La3Rh4Sn4 (space group I-43m); r2SCAN; unit cell volume (22 atoms) 522.3 Å³